r²SCAN gives CsH₆NaSi in P312, #149 a volume of the unit cell (Z = 1) of 145.0 Å³.
r2SCAN+U gives the titanium fluoride TiF₂ in P3̄1m, #162 a volume of the unit cell of 117.7 Å³ and a number of atoms in the cell of 9.